- ScInSeS (space group R3m): r2SCAN meta-GGA theoretical band gap volume deformation potential 7.72 eV, theoretical dE_g^dir/d ln V 5.25 eV
- P2TeO7 (space group P-1): r2SCAN meta-GGA theoretical band gap volume deformation potential -0.08 eV, theoretical dE_g^dir/d ln V -0.45 eV